Task: estimate the r2SCAN result for the PuCl3 (10-10) surface (P63/m) (top layer Cl, then Cl and Pu).
Answer: computed band gap energy at the crystal face 0.74 eV

Q: What does r2SCAN give for the Cd2OS (0 1 0) surface (Cm) (top layer Cd2OS, then Cd2OS)?
A: The computed band gap energy at the crystal face is 0.56 eV.